Computed values

Formula & Symmetry & Method & Result \\
\hline
LiZn6Mo16TcO56 & P1 & DFT (r2SCAN) & unit-cell volume (80 atoms) 1398 Å³ \\
As2 Bi3 Sb1 & Cmc2$_1$, No. 36 & DFT (r2SCAN) & unit-cell volume 761.8 Å³; number of atoms in the cell 24 \\
Ru1 V3 & Pm-3n, No. 223 & rMS-RPBEl & unit-cell volume (Z = 2) 107.2 Å³ \\
Mg5 Y1 & P2/m, No. 10 & DFT (r2SCAN) & unit-cell volume (Z = 1) 146.6 Å³ \\